Within PET-OMat-S+D3(BJ) (machine-learned potential), tetragonal MgTe (P4_2/mnm, tetragonal) is found to have a volume of the unit cell (Z = 4) of 275.0 Å³.
Within r²SCAN, orthorhombic FeRu2 (Cmcm, orthorhombic) is found to have a conventional cell volume (12 atoms) of 155.8 Å³.